First-principles data

Zn2GeSe4 in I-4, #82 | r2SCAN (remark: signs depend on the cell's orientation) | r63 Pockels coefficient: -4.13 pm/V | r41 Pockels coefficient: -3.84 pm/V | r51 Pockels coefficient: 1.14 pm/V | r13 Pockels coefficient: 0.69 pm/V
TiOF2 in C2221 | r2SCAN and r2SCAN+rVV10 (remark: signs depend on the cell's orientation) | r52 Pockels coefficient: 0.95 pm/V | r41 Pockels coefficient: -0.36 pm/V | r63 Pockels coefficient: -0.35 pm/V
GeAs4Se8 in F-43m, #216 | r2SCAN and r2SCAN+rVV10 (remark: signs depend on the cell's orientation) | r41 Pockels coefficient: 2.39 pm/V
Ag5AuF4 (silver gold fluoride) in Cm, #8 | r2SCAN (remark: signs depend on the cell's orientation) | r31 Pockels coefficient: -2.41 pm/V | r11 Pockels coefficient: -1.46 pm/V | r53 Pockels coefficient: -1.44 pm/V | r21 Pockels coefficient: 1.26 pm/V | r23 Pockels coefficient: -0.91 pm/V | r33 Pockels coefficient: 0.86 pm/V